DFT results

* CdPbAs4P10 (space group Pnma): r2SCAN meta-GGA cell volume V 1550 Å³, number of atoms in the cell 64